First-principles data

Crystal; Space group; Method; Result
Cs2Pr2NpSe6; C2/m; r²SCAN+rVV10 shifted to the HSE06 gap; "n(589 nm, E ⊥ ab) 2.21; refractive index n at 4° from [100] (λ = 589 nm) 2.44; RI (λ = 589 nm, close to the ac-plane normal) 2.44"
H4 Ni5 O12 V2; C2/m, No. 12; r²SCAN+U shifted to the HSE06 gap; "nb(589 nm) 2.11; refractive index n at 10° from [100] (λ = 589 nm) 2.11; index of refraction at 589 nm almost perpendicular to the ab-plane 2.13"